DFT results

LaCoRuGe2 (I-4m2) by r2SCAN meta-GGA → energy above the ground-state hull 27 meV/atom, atomisation energy per atom 5.15 eV per atom, total DOS at the Fermi energy 0.57 per eV per atom, Sommerfeld constant without mass enhancement 6.70 mJ/(mol K²), density ρ 8.21 g cm⁻³
cubic AgLaSrGe (F-43m) by r2SCAN meta-GGA → energy above the ground-state hull 106 meV/atom, atomisation energy per atom 3.67 eV per atom, total DOS at the Fermi energy 0.18 per eV per atom, Sommerfeld constant without mass enhancement 1.72 mJ/(mol K²), density ρ 6.11 g cm⁻³
hexagonal FeTaSi (P-62m) by r2SCAN meta-GGA → energy above the ground-state hull 8 meV/atom, atomisation energy per atom 6.28 eV per atom, total DOS at the Fermi energy 0.42 per eV per atom, Sommerfeld constant without mass enhancement 2.94 mJ/(mol K²), density ρ 10.76 g cm⁻³, formation energy with SOC -0.519 eV per atom
tetragonal HgPd6V (P4/mmm) by r2SCAN meta-GGA → energy above the ground-state hull 0.0 meV/atom, atomisation energy per atom 3.97 eV per atom, total DOS at the Fermi energy 0.61 per eV per atom, Sommerfeld constant without mass enhancement 11.60 mJ/(mol K²), density ρ 12.08 g cm⁻³, formation energy with SOC -0.261 eV per atom
LaPd2Cu3 (Cmmm) by r2SCAN meta-GGA → energy above the ground-state hull 0.0 meV/atom, atomisation energy per atom 4.43 eV per atom, total DOS at the Fermi energy 0.33 per eV per atom, Sommerfeld constant without mass enhancement 4.62 mJ/(mol K²), density ρ 9.08 g cm⁻³
TiNbAlC (P-3m1) by r2SCAN meta-GGA → energy above the ground-state hull 21 meV/atom, atomisation energy per atom 6.28 eV per atom, total DOS at the Fermi energy 0.26 per eV per atom, Sommerfeld constant without mass enhancement 2.48 mJ/(mol K²), density ρ 5.25 g cm⁻³
tetragonal VNb2Ge2 (P4/mbm) by r2SCAN meta-GGA → energy above the ground-state hull 77 meV/atom, atomisation energy per atom 5.49 eV per atom, total DOS at the Fermi energy 0.41 per eV per atom, Sommerfeld constant without mass enhancement 4.80 mJ/(mol K²), density ρ 7.93 g cm⁻³
LiBaGe2 (Pnma) by r2SCAN meta-GGA → energy above the ground-state hull 0.0 meV/atom, atomisation energy per atom 3.46 eV per atom, total DOS at the Fermi energy 0.22 per eV per atom, Sommerfeld constant without mass enhancement 2.08 mJ/(mol K²), density ρ 4.68 g cm⁻³
YAu2Sn (P63/mmc) by r2SCAN meta-GGA → energy above the ground-state hull 19 meV/atom, atomisation energy per atom 4.29 eV per atom, total DOS at the Fermi energy 0.40 per eV per atom, Sommerfeld constant without mass enhancement 3.76 mJ/(mol K²), density ρ 11.28 g cm⁻³, formation energy with SOC -0.750 eV per atom
Y2Ni4PtGe3 (P-4m2) by r2SCAN meta-GGA → energy above the ground-state hull 72 meV/atom, atomisation energy per atom 5.09 eV per atom, total DOS at the Fermi energy 0.66 per eV per atom, Sommerfeld constant without mass enhancement 15.5 mJ/(mol K²), density ρ 8.60 g cm⁻³, formation energy with SOC -0.673 eV per atom
orthorhombic AlMgLa2 (Imm2) by r2SCAN meta-GGA → energy above the ground-state hull 66 meV/atom, atomisation energy per atom 3.52 eV per atom, total DOS at the Fermi energy 0.92 per eV per atom, Sommerfeld constant without mass enhancement 8.68 mJ/(mol K²), density ρ 4.76 g cm⁻³
monoclinic CuAgS4 (P2/c) by r2SCAN meta-GGA → energy above the ground-state hull 57 meV/atom, atomisation energy per atom 3.18 eV per atom, total DOS at the Fermi energy 0.05 per eV per atom, Sommerfeld constant without mass enhancement 0.66 mJ/(mol K²), density ρ 4.27 g cm⁻³
orthorhombic Zn2TiZr2 (Cmmm) by r2SCAN meta-GGA → energy above the ground-state hull 80 meV/atom, atomisation energy per atom 3.98 eV per atom, total DOS at the Fermi energy 0.94 per eV per atom, Sommerfeld constant without mass enhancement 11.05 mJ/(mol K²), density ρ 6.37 g cm⁻³
orthorhombic Ni2Pr2I (Cmcm) by r2SCAN+rVV10 → energy above the ground-state hull 0.0 meV/atom, total DOS at the Fermi energy 0.63 per eV per atom, Sommerfeld constant without mass enhancement 7.50 mJ/(mol K²), density ρ 7.02 g cm⁻³, total magnetic moment without the 4f contribution 0.46 μB per formula unit
Ti2Ir3Zn2 (C2/m) by r2SCAN meta-GGA → energy above the ground-state hull 95 meV/atom, atomisation energy per atom 5.48 eV per atom, total DOS at the Fermi energy 0.45 per eV per atom, Sommerfeld constant without mass enhancement 7.42 mJ/(mol K²), density ρ 12.84 g cm⁻³, formation energy with SOC -0.654 eV per atom
monoclinic CrAg3F7 (Cm) by r2SCAN meta-GGA → energy above the ground-state hull 25 meV/atom, atomisation energy per atom 3.58 eV per atom, total DOS at the Fermi energy 0.53 per eV per atom, Sommerfeld constant without mass enhancement 13.8 mJ/(mol K²), density ρ 5.70 g cm⁻³